[DFT-r2SCAN] intermetallic EuZn [Pm-3m]: E_form = -0.29 eV atom⁻¹
[PBEsol, fully quasi-harmonic] MgAl2S4 [I-42m]: average linear CTE at room temperature from full quasi-harmonic PBEsol calculations = 6.2 ppm/K
[DFT-r2SCAN] sodium nickel cobalt oxide (Na2NiCoO4) [P-1]: computed band gap = 0.45 eV
[DFT-PBE] Ag [Fm-3m], +3% shear strain between [001] and [110]: near-Fermi-level density of states (DOS, window half-width ≈ 0.2 eV) = 0.274 states/eV per atom, Fermi-surface average of v_F = 13.91 10⁵ m/s, free-carrier plasma energy averaged over all directions = 8.972 eV, bulk resistivity × MFP, directional mean = 8.729 10⁻¹⁶ Ω m², shear stress component = 0.650 GPa; vs expt.: unstrained Ag (Fm-3m): plasma energy 9.2 eV (Drude plasma energy)
[our DFT code (r2SCAN)] 10^20.3 cm⁻³ Li-doped SnSe from growth at 600 °C and anion share 1: log10 of the free hole concentration p in cm⁻³ = 20.39, acceptor transition level relative to the VBM = 0.000865 eV, common logarithm of the compensating charge per cubic centimetre = 15.71, log10 of the solid solubility limit in atoms/cm³ = 20.26, supersaturation in energy terms = 0.0115 eV
[MACE-MPA-0+D3(BJ) (machine-learned potential)] B3N2P [I-4m2] (remark: doubtful: it relaxed to a cell whose proportions differ from the given one's by over 8%): lowest q = 0 optical phonon frequency ν_opt (minus sign if imaginary) = 247.2 cm⁻¹
[VASP (PBEsol with hybrid band edges)] gallium-doped silicon grown at 850 °C with a dopant concentration of 10^20.04 cm⁻³: log10 of the free hole concentration p in cm⁻³ = 20.04, acceptor transition level relative to the VBM = 0.0431 eV, common logarithm of the compensating charge per cubic centimetre = 17.11, supersaturation in energy terms = 0.318 eV
[DFT-HSE06] cesium bismuth indium iodide (Cs2BiInI6) [C2/m]: computed smallest direct gap = 1.03 eV
[GLLB-SC] tetragonal TiPbO3, at 15 GPa (remark: doubtful): m_e* = 0.82 m_e
[DFT (LDA)] intermetallic ScCuSn [F-43m]: lowest q = 0 optical phonon frequency ν_opt (minus sign if imaginary) = 194.7 cm⁻¹
[r2SCAN's bands fitted to HSE06's (with spin-orbit coupling)] magnesium aluminum selenide (MgAl2Se4) [R-3m]: HSE06+SOC band gap of the bands used = 2.11 eV
[DFT-HSE06] CaB2C2 [I4/mcm]: net magnetization = 0.00 μB per atom